First-principles data

Fm-3m PbS(111) on C2/c Bi2Se3O10(100); r2SCAN+rVV10; work of separation 0.24 J/m^2; smallest cross-interface atomic separation 2.84 Å; potential step due to the interface dipole -0.78 eV
Ga2MgSc (P4/mmm); r2SCAN; electric field gradient V_zz at Sc -0.86 ×10²¹ V/m²; EFG asymmetry (Sc) 0.00; size of the Sc NMR quadrupolar coupling C_Q 4.55 MHz; position of the highest-frequency peak in the scandium NQR spectrum 0.976 MHz; electric field gradient V_zz at Mg 0.55 ×10²¹ V/m²; EFG asymmetry (Mg) 0.00
Pt2VO6 (P2/m); r2SCAN+U; bulk modulus B 188 GPa
Sb-Te-Se glass (34 at.% Te and 30 at.% Se, balance Sb); r2SCAN+rVV10 (remark: a learned potential made the glass); material density 5.59 g/cc
Mn2SrP2 (I4/mmm), evaluated at temperature T = 600 K; r2SCAN; percentage ratio of third-order to harmonic forces under classical thermal sampling 28; percentage of the inverse lifetime of heat-carrying phonons due to four-phonon collisions 23; coherences' conductivity κ_C as a percentage of total lattice thermal conductivity 6
zinc-blende ZnSe, Li_Zn-V_Se; HSE06; complex binding energy (positive means attraction) for (Li_Zn–V_Se)• formed from Li_Zn′ + V_Se•• 0.99 eV; complex binding energy (positive means attraction) for (Li_Zn–V_Se)′ formed from Li_Zn′ + V_Se× 0.44 eV
Ni2ZrHf3 (Fmm2); r2SCAN (remark: metallic, and in good metals electrons carry most of the heat); ratio of bulk to shear moduli (K/G) 5.57; compressional wave velocity 3.82 km/s; shear sound velocity 1.45 km/s; mean sound velocity v_m 1.65 km/s; θ_D 188 K; glass limit of κ_lat 0.55 W/mK
Ag2SbTe3 (Immm); r2SCAN+rVV10; electric field gradient V_zz at Sb -5.57 ×10²¹ V/m²; EFG asymmetry (Sb) 0.11; size of the Sb NMR quadrupolar coupling C_Q 73.1 MHz; position of the highest-frequency peak in the antimony NQR spectrum 21.9 MHz
ZnSnPb5S7 (R3m); r2SCAN; CBM effective mass 0.29 m₀
amorphous HfSiO4, interstitial Cu; HSE06 (remark: this method failed its lab check; a learned potential made the glass); CTL standard deviation across sites, (+2/+1), relative to E_VBM 0.33 eV; CTL standard deviation across sites, (+1/0), relative to E_VBM 0.37 eV; CTL standard deviation across sites, (0/-1), relative to E_VBM 0.22 eV; CTL standard deviation across sites, (+1/-1), relative to E_VBM 0.21 eV
Pt4IrNi3 (I4/mmm); r2SCAN; heat of formation -0.06 eV per atom
tin indium magnesium oxide glass (Sn0.52In0.24Mg0.24O1.64); r2SCAN with HSE06's shift (remark: a learned potential made the glass); n (λ = 633 nm) 2.018
Na4Ag2SbP (Amm2), 121Sb Mössbauer spectrum; r2SCAN; Sb isomer shift relative to InSb 1.17 mm/s; e²qQ for Sb -3.41 mm/s; electric field gradient V_zz at Sb 7.77 ×10²¹ V/m²; EFG asymmetry (Sb) 0.89
Ga3ZnIr4Ca2 (P-4m2); r2SCAN; orbital-resolved DOS at E_F for Ca 3d (eV⁻¹ per Ca atom) 0.15; orbital-resolved DOS at E_F for Ir 5d (eV⁻¹ per Ir atom) 0.45; orbital-resolved DOS at E_F for Zn 3d (eV⁻¹ per Zn atom) 0.012; orbital-resolved DOS at E_F for Ga 4s (eV⁻¹ per Ga atom) 0.057; orbital-resolved DOS at E_F for Ga 4p (eV⁻¹ per Ga atom) 0.28
Al2Ge2O7 (P21/c), hole transport; r2SCAN + spin-orbit coupling; Seebeck coefficient at 900 K and a carrier concentration of 1e+18 cm⁻³ 856 μV K⁻¹; Seebeck coefficient at 900 K and a carrier concentration of 1e+19 cm⁻³ 658 μV K⁻¹; Seebeck coefficient at 900 K and a carrier concentration of 1e+20 cm⁻³ 460 μV K⁻¹; Seebeck coefficient at 900 K and a carrier concentration of 1e+21 cm⁻³ 262 μV K⁻¹
BaGa3 (P63/mmc); r2SCAN; unscreened Drude plasma energy 4.19 eV; minimum principal-axis bare plasma energy ħω_p,min 2.39 eV; lowest plasmon frequency 10.87 eV; localized surface plasmon resonance quality factor −ε_1/ε_2 at 633 nm 0.18; solar absorptance at zero transmittance 44 %
Cu2Pt(NH3)2(CN)6 (P-3m1); r2SCAN+rVV10; mean Bader effective charge Q_B of Cu 0.88 e; mean Bader effective charge Q_B of Pt 1.07 e; mean Bader effective charge Q_B of C 0.88 e; mean Bader effective charge Q_B of N -1.32 e; mean Bader effective charge Q_B of H 0.41 e
Mg3Cs4H10 (Cmce), point defect Mg_i; DD-RSH-CAM (remark: further charges may be stable); E(2+/1+) - E_VBM 3.22 eV; E_CBM - E(2+/1+) 2.43 eV; E(1+/0) - E_VBM 3.96 eV; donor ionization energy (1+/0) 1.69 eV
Ga2SiF6 (Pnnm); r2SCAN (remark: without LO-TO splitting); highest phonon wavenumber at q = 0 (without LO–TO splitting) 739 cm^-1
TlRb3Cl4 (I4/mmm); HSE06; calculated minimum direct band gap 4.810 eV
CuPdSrSbAs (P4/nmm); r2SCAN; heat of formation -0.69 eV per atom
GaSrAtO6 (P-31c); r2SCAN; size of the O NMR quadrupolar coupling C_Q 8.40 MHz; position of the highest-frequency peak in the oxygen NQR spectrum 2.44 MHz
Np3FrO9 (P-1); r2SCAN+U; electric field gradient V_zz at Fr 12.4 ×10²¹ V/m²; EFG asymmetry (Fr) 0.17
Fe4Cu3HoO12 (Im-3); r2SCAN+U (remark: 4f levels left out; 4f moments left out); calculated change in the smallest direct energy gap per unit volumetric strain 1.72 eV; logarithmic derivative of the magnetic moment with respect to volume 0.14; bulk modulus B 213 GPa
PtCs3O2 (Pnnm); r2SCAN+rVV10; band-gap shift per unit pressure -17.8 meV/GPa; calculated band gap volume deformation potential 0.47 eV; calculated change in the smallest direct energy gap per unit volumetric strain 0.29 eV; logarithmic derivative of the magnetic moment with respect to volume 0.17; bulk modulus B 26.3 GPa
PdCoSc2C (P4/mmm); r2SCAN; electronic density of states at the Fermi level N(E_F) 0.52 per eV per atom
WBrCl3 (P-1); r2SCAN+U+rVV10; averaged W self-IFC 278 N/m; averaged Br self-IFC 107 N/m; averaged Cl self-IFC 101 N/m
wurtzite ZnO (P63mc), single point on the r2SCAN geometry; r2SCAN with independent particles and G0W0's gap; high-frequency dielectric constant 3.66; vs experimental value: electronic permittivity 3.7 (wurtzite, 298 K)
Y4SeS5 (Immm); r2SCAN+rVV10; mean Bader effective charge Q_B of Y 2.03 e; mean Bader effective charge Q_B of Se -1.34 e; mean Bader effective charge Q_B of S -1.36 e
Pd3SrBaP3 (Immm); r2SCAN; barium 5p occupation number per atom 6.0; band center ε_5p − E_F of occupied Ba states -13.14 eV; palladium 4d occupation number per atom 9.3; band center ε_4d − E_F of occupied Pd states -3.09 eV; phosphorus 3p occupation number per atom 4.0; band center ε_3p − E_F of occupied P states -3.61 eV
AlPSe3 (C2/m); r2SCAN+rVV10 shifted to the HSE06 gap; n_c(589 nm) 2.42; refractive index at 589 nm for light polarized along b 2.87; refractive index n at 589 nm for polarisation normal to (100) 2.93
TiSr6O8 (Fm-3m), point defect V_O, 24e site at (0.2, 0, 0), most favorable growth conditions for the defect; r2SCAN with HSE06 band edges (remark: further charges may be stable); formation energy for E_F in the middle of the band gap -1.54 eV